{"compound": "orthorhombic Rb₅NdO₄", "space_group": "Pmmn", "method": "DFT-r2SCAN", "unit cell volume (20 atoms) [Å³]": 520.6}
{"compound": "tetragonal ZnGaAlTe₄", "space_group": "I4̄", "method": "r²SCAN+rVV10", "unit cell volume [Å³]": 423.1, "number of atoms in the cell": 14}
{"compound": "V2O3F", "space_group": "Pmma", "method": "r²SCAN+U", "unit cell volume (12 atoms) [Å³]": 124.6}
{"compound": "orthorhombic Pr₄Pt₃Te", "space_group": "Cmcm", "method": "DFT-r2SCAN", "unit cell volume [Å³]": 857.9, "number of formula units Z": 4, "volume per atom [Å³]": 26.81}
{"compound": "monoclinic ZnCrO(PO₄)", "space_group": "C2/c", "method": "DFT-HSE06", "unit cell volume [Å³]": 360.3, "number of atoms in the cell": 32}
{"compound": "orthorhombic ordered Zr₀.₅Ti₀.₅S₂", "space_group": "P2₁2₁2", "method": "GFN1-xTB (tight binding)", "unit cell volume (12 atoms) [Å³]": 236.9}
{"compound": "half-Heusler MnNiSb", "method": "PBE+D3", "unit cell volume (Z = 4) [Å³]": 199.3}
{"compound": "monoclinic Cs₂RbK₃At₆", "space_group": "Cm", "method": "optB88-vdW", "unit cell volume [Å³]": 1264, "number of atoms in the cell": 24, "volume per atom [Å³]": 52.65}
{"compound": "Dy2Ir3Ga9", "space_group": "Cmcm", "method": "DFT-r2SCAN", "unit cell volume [Å³]": 920.6, "number of formula units Z": 4}
{"compound": "tetragonal YScGe", "space_group": "I4/mmm", "method": "DFT-PBEsol", "unit cell volume (12 atoms) [Å³]": 270.4}
{"compound": "monoclinic La₂Ga₂TeSe₃", "space_group": "Pm", "method": "optPBE-vdW", "unit cell volume [Å³]": 213.4, "number of formula units Z": 1}
{"compound": "orthorhombic NaO₂Cl", "space_group": "Cmcm", "method": "DFT-PBEsol", "unit cell volume [Å³]": 237.7, "number of atoms in the cell": 16}